DFT results

| Formula | Symmetry | Case | Method | Remark | Result | measured |
|---|---|---|---|---|---|---|
| hexagonal delafossite copper scandium oxide | - | hole self-trapping | r²SCAN | no self-trapped carrier was found | trapping energy 0.00 eV | - |
| BaSrCaBr6 | P-31c | - | r²SCAN+rVV10 | - | hole mass (in the ab plane) 10 m_e; hole mass (along c) 1.1 m_e | - |
| SrRuAl11 | C2/m | - | r²SCAN | - | plasma frequency 4.99 eV; rms Fermi velocity 6.54 ×10⁵ m/s; resistivity times mean free path 14.2 ×10⁻¹⁶ Ω m²; lowest plasma frequency 3.87 eV; highest plasma frequency 5.87 eV; resistivity times mean free path along best axis 10.5 ×10⁻¹⁶ Ω m² | - |
| U(BH4)4 | Cmcm | - | r²SCAN+rVV10 | has imaginary modes; without LO-TO splitting | highest zone-center phonon 2643 cm-1 | - |
| BaIrZnGa2 | P4/mmm, No. 123 | - | r²SCAN | - | mean Bader basin volume (Ba) 28.0 Å³; mean Bader basin volume (Ir) 25.4 Å³; mean Bader basin volume (Zn) 19.1 Å³; mean Bader basin volume (Ga) 20.7 Å³ | - |
| ZrNbVMn | P4/mmm, No. 123 | superlattice with a 1 + 1 repeat | LDA | doubtful: it includes the strain energy of another functional's geometry | formation energy 0.06 eV/atom | - |
| NbTi2Ru | P4/mmm, No. 123 | - | PBEsol | - | density of states within about 0.2 eV of the Fermi level 0.883 states/eV per atom; mean Fermi velocity 4.149 10⁵ m/s; shear modulus (Hill average) 68.09 GPa; Young's modulus (Hill average) 181.0 GPa; elastic constant C11 299.7 GPa; elastic constant C12 147.0 GPa | - |
| ordered In2.5Al0.5Cl4 | F-43m, No. 216 | - | r²SCAN | - | r2SCAN gap without the coupling 3.35 eV | - |
| HfAg3Zn12 | P4/mmm, No. 123 | - | r²SCAN | - | mean Bader charge (Hf) 1.32 e; mean Bader charge (Ag) -0.37 e; mean Bader charge (Zn) -0.02 e | - |
| YScTe | P4/nmm, No. 129 | - | r²SCAN+rVV10 | - | sizes of spin moments (with spin-orbit coupling, Sc) 0.47 μB | - |
| magnesium bismuthate (Bi2MgO6) | P321, No. 150 | - | HSE06 | - | calculated band gap 0.54 eV | Bi2MgO6 (P42/mnm): optical gap = 1.8 eV (diffuse reflectance) |
| NiPt3Zn2H2 | P-3m1 | - | r²SCAN | - | volume 11.2 Å³/atom | - |
| Ba2Nb6O15(TeO3)2 | C2/m, No. 12 | (001) facet, top layer half a layer of O, then Ba, from the bulk band edges | HSE06 | - | surface electron affinity 2.94 eV | - |
| Mo2GaC | C2/m, No. 12 | - | r²SCAN | metallic, and in good metals electrons carry most of the heat | bulk over shear modulus 2.05; longitudinal sound speed 6.23 km/s; transverse sound speed 3.39 km/s; mean sound speed 3.78 km/s; Debye temperature 475 K; minimum lattice thermal conductivity 1.3 W/(m K) | - |
| Ta5GaGe2 | I4/mcm | - | r²SCAN | - | states at Fermi level with spin-orbit coupling 0.49 per eV per atom | - |
| SrAlB3O7 | Cmme, No. 67 | 300 K | r²SCAN | - | cubic forces at classical thermal displacements percent of harmonic 10; four phonon percent of heat carrying phonons scattering 5; tunnelling percent of conductivity 5 | - |
| NaTe | P63/mmc, No. 194 | fixed NaSe cell | PBE0 | - | calculated smallest direct gap 1.569 eV | - |
| Pd5Al6 | P-3m1, No. 164 | - | r²SCAN | - | volume 15.0 Å³/atom | - |
| CsInNpBr6 | P312, No. 149 | - | r²SCAN+rVV10 | - | calculated least direct gap 1.08 eV; calculated band gap with spin-orbit coupling 1.02 eV | - |
| BaCo4Sb2O12 | I4/m, No. 87 | 300 K | r²SCAN+U | - | lattice thermal conductivity 11 W/(m K); isotopically pure lattice thermal conductivity 12 W/(m K); lattice thermal conductivity in 100 nm grains 7.0 W/(m K); lattice thermal diffusivity 4.4 mm²/s; isochoric heat capacity 2.58 MJ/(m³ K); heat capacity weighted anharmonic linewidth percent of frequency 0.59 | - |
| Cd2ScGe | P4/mmm, No. 123 | - | PET-OMat-S (machine-learned potential) | - | elastic constant C44 32.06 GPa; Poisson's ratio (Hill average) 0.317; longitudinal speed of sound in a polycrystal 3.844 km/s; transverse speed of sound in a polycrystal 1.992 km/s; elastic Debye temperature 242.6 K | - |
| Zr2Cu3 | P4/nmm, No. 129 | - | r²SCAN | - | states at the Fermi level per eV per atom of its element (Zr 4d) 0.55; states at the Fermi level per eV per atom of its element (Cu 3d) 0.046 | - |
| Pd6GeSi2 | P-62m, No. 189 | - | r²SCAN | - | elastic constant (C11) 225 GPa; elastic constant (C12) 176 GPa; elastic constant (C13) 163 GPa; elastic constant (C33) 188 GPa; elastic constant (C44) 94.3 GPa | - |
| LiSc5Cd6 | Immm | - | r²SCAN | - | bulk modulus 64 GPa | - |